Simulation summary

Crystal & Method & Remark & Result \\
\hline
Fm-3m K2O(110) on P21/m HfSe3(001), fit 2 & r2SCAN+rVV10 with HSE06 band edges & - & VBO (K₂O − HfSe₃) -0.530 eV; CBO (K₂O − HfSe₃) 1.86 eV \\
BaCO₃(001)/cubic GaN(111)A heterojunction & r2SCAN+rVV10 with HSE06 band edges & - & VBO (BaCO₃ − GaN) -1.92 eV; CBO (BaCO₃ − GaN) 1.34 eV \\
BeF₂(101̄1)/CuGaSe₂(110) heterojunction, coincidence cell 2 & r2SCAN+rVV10 with HSE06 band edges & - & VBO (BeF₂ − CuGaSe₂) -6.92 eV; CBO (BeF₂ − CuGaSe₂) 2.79 eV \\
Sr₃P₄(010)/BaSe₃(101) heterojunction & r2SCAN+rVV10 with HSE06 band edges & - & VBO (Sr₃P₄ − BaSe₃) 0.95 eV; CBO (Sr₃P₄ − BaSe₃) 0.60 eV \\
Sb₂S₃(100)/YNiBi(110) heterojunction & r2SCAN+rVV10 with HSE06 band edges & - & VBO (Sb₂S₃ − YNiBi) -1.10 eV; CBO (Sb₂S₃ − YNiBi) 0.47 eV \\
I213 Hg3S2Cl2(100) on I4/mmm Ca4P2O(001) & r2SCAN+rVV10 with HSE06 band edges & - & VBO (Hg₃S₂Cl₂ − Ca₄P₂O) -1.57 eV; CBO (Hg₃S₂Cl₂ − Ca₄P₂O) -0.526 eV \\
F-43m BeS(110) on I-42d CuInS2(101) & r2SCAN+rVV10 with HSE06 band edges & - & VBO (BeS − CuInS₂) -1.85 eV; CBO (BeS − CuInS₂) 1.04 eV \\
monoclinic Al₂O₃(100)/tetragonal BaTiO₃(100) heterojunction & r2SCAN+rVV10 with HSE06 band edges & - & VBO (Al₂O₃ − BaTiO₃) 0.0403 eV; CBO (Al₂O₃ − BaTiO₃) 3.39 eV \\
Ama2 Sr2SnS4(100) on I4/mcm Ba3SiO5(112) & r2SCAN+rVV10 with HSE06 band edges & - & VBO (Sr₂SnS₄ − Ba₃SiO₅) -1.03 eV; CBO (Sr₂SnS₄ − Ba₃SiO₅) -2.39 eV \\
F-43m SiC(110) on I4/mmm Ca4As2O(001) & r2SCAN+rVV10 with HSE06 band edges & - & VBO (SiC − Ca₄As₂O) -0.405 eV; CBO (SiC − Ca₄As₂O) -0.0406 eV \\
F-43m ZnS(111)A on Pnma ThS2(001) & r2SCAN+rVV10 with HSE06 band edges & - & VBO (ZnS − ThS₂) -0.376 eV; CBO (ZnS − ThS₂) 1.38 eV \\
P-3m1 SrMg2Sb2(0001) on Fm-3m BaO(100) & r2SCAN+rVV10 with HSE06 band edges & - & VBO (SrMg₂Sb₂ − BaO) 2.72 eV; CBO (SrMg₂Sb₂ − BaO) 0.786 eV \\
AlSb(110)/ZnSnSb₂(110) heterojunction & r2SCAN+rVV10 & not checked against measurements & VBO (AlSb − ZnSnSb₂) -0.53 eV; CBO (AlSb − ZnSnSb₂) 0.67 eV \\
ZnGeAs₂(110)/CuGaSe₂(110) heterojunction & r2SCAN+rVV10 with HSE06 band edges & not checked against measurements & VBO (ZnGeAs₂ − CuGaSe₂) 0.46 eV; CBO (ZnGeAs₂ − CuGaSe₂) 0.12 eV \\
SrMoO₄(001)/BaWO₄(001) heterojunction & r2SCAN+rVV10 with HSE06 band edges & - & VBO (SrMoO₄ − BaWO₄) 0.14 eV; CBO (SrMoO₄ − BaWO₄) -0.89 eV \\
TiNb₃O₆(101̄1)/cubic LaAlO₃(110) heterojunction & r2SCAN+rVV10 with HSE06 band edges & - & VBO (TiNb₃O₆ − LaAlO₃) 2.65 eV; CBO (TiNb₃O₆ − LaAlO₃) -0.87 eV \\
ZnGeAs₂(100)/AlAs(100) heterojunction, coincidence cell 2 & r2SCAN+rVV10 with HSE06 band edges & not checked against measurements & VBO (ZnGeAs₂ − AlAs) 0.70 eV; CBO (ZnGeAs₂ − AlAs) -0.25 eV \\
SiO₂(100) [P4₁2₁2]/MgWO₄(010) heterojunction & r2SCAN+rVV10 with HSE06 band edges & - & VBO (SiO₂ − MgWO₄) 0.26 eV; CBO (SiO₂ − MgWO₄) 3.00 eV \\
cubic GaN(110)/P(010) heterojunction & r2SCAN+rVV10 with HSE06 band edges & - & VBO (GaN − P) -3.28 eV; CBO (GaN − P) -0.66 eV \\
ferroelectric orthorhombic HfO₂(100)/MgSiN₂(010) heterojunction & r2SCAN+rVV10 with HSE06 band edges & - & VBO (HfO₂ − MgSiN₂) -1.15 eV; CBO (HfO₂ − MgSiN₂) -0.70 eV \\
I4/mmm K2HgO2(001) on P63/mmc WS2(0001) & r2SCAN+rVV10 with HSE06 band edges & - & VBO (K₂HgO₂ − WS₂) 0.519 eV; CBO (K₂HgO₂ − WS₂) 2.30 eV \\
AgLaOS(001)/Ga₂AsP(100) [zincblende (110)] heterojunction & r2SCAN+rVV10 with HSE06 band edges & - & VBO (AgLaOS − Ga₂AsP) -0.26 eV; CBO (AgLaOS − Ga₂AsP) 0.37 eV \\
cubic LaAlO₃(110)/PtO₂(110) heterojunction & r2SCAN+rVV10 with HSE06 band edges & - & VBO (LaAlO₃ − PtO₂) -0.980 eV; CBO (LaAlO₃ − PtO₂) 1.78 eV \\
ZnO(112̄0)/ferroelectric orthorhombic ZrO₂(210) heterojunction & r2SCAN+rVV10 with HSE06 band edges & - & VBO (ZnO − ZrO₂) 0.67 eV; CBO (ZnO − ZrO₂) -2.31 eV \\
K₂Se₃(110)/rhombohedral CuAlO₂(011̄2) heterojunction & r2SCAN+rVV10 with HSE06 band edges & - & VBO (K₂Se₃ − CuAlO₂) 0.396 eV; CBO (K₂Se₃ − CuAlO₂) -1.62 eV \\
CuInS₂(101)/AgGaS₂(101) heterojunction & r2SCAN+rVV10 with dielectric-dependent hybrid r2SCAN band edges & not checked against measurements & VBO (CuInS₂ − AgGaS₂) 0.84 eV; CBO (CuInS₂ − AgGaS₂) -0.65 eV \\
PbS(100)/Si(100) heterojunction & r2SCAN+rVV10 with HSE06 band edges & - & VBO (PbS − Si) 0.178 eV \\
SrCaSn(100)/cubic ZnS(110) heterojunction & r2SCAN+rVV10 with HSE06 band edges & - & VBO (SrCaSn − ZnS) 2.32 eV; CBO (SrCaSn − ZnS) -0.46 eV \\
ZnSiAs₂(110)/ZnSe(110) heterojunction & r2SCAN+rVV10 with dielectric-dependent hybrid r2SCAN band edges & not checked against measurements & VBO (ZnSiAs₂ − ZnSe) 1.05 eV; CBO (ZnSiAs₂ − ZnSe) 0.08 eV \\
GdNbO₄(010)/rhombohedral Ga₂O₃(011̄2) heterojunction & r2SCAN+rVV10 with HSE06 band edges & 4f levels left out & VBO (GdNbO₄ − Ga₂O₃) -0.615 eV; CBO (GdNbO₄ − Ga₂O₃) -0.0621 eV \\
BAs(110)/LaLuO₃(100) heterojunction & r2SCAN+rVV10 with HSE06 band edges & - & VBO (BAs − LaLuO₃) 3.61 eV; CBO (BAs − LaLuO₃) -1.19 eV \\
CdSnP₂(101)/CuInSe₂(101) heterojunction, coincidence cell 2 & HSE06 & this method missed its lab check & VBO (CdSnP₂ − CuInSe₂) 0.05 eV; CBO (CdSnP₂ − CuInSe₂) 0.52 eV \\